thortveitite-type cadmium pyrovanadate / HSE06 / unit-cell volume: 311.7 Å³ / number of atoms in the cell: 22 / volume per atom: 14.17 Å³
Al1 Ga1 Yb1 [P63mc, no. 186] / r2SCAN / volume of the unit cell (Z = 2): 122.6 Å³ / volume per atom: 20.44 Å³
CdZnSeTe [R3m] / PET-MAD-S 1.6 (machine-learned potential) / volume of the unit cell (hexagonal axes): 344.6 Å³ / number of atoms in the cell: 12
Ge3 Si2 Sn1 [I-4m2, no. 119] / MACE-MPA-0 (machine-learned potential) / volume of the conventional unit cell (12 atoms): 286.5 Å³
zinc telluride [P63mc, no. 186] / PBE / conventional cell volume (8 atoms): 238.7 Å³
Ag1 Br6 Cs1 Ru1 [P312, no. 149] / PET-OMat-S (machine-learned potential) / volume of the unit cell (9 atoms): 351.5 Å³
Mo1 O36 Zn35 [Cm, no. 8] / r2SCAN / volume of the unit cell (Z = 2): 1715 Å³ / volume per atom: 11.91 Å³
L12 Pt3Ni [Pm-3m, no. 221] / r2SCAN / unit cell volume: 57.17 Å³ / number of atoms in the cell: 4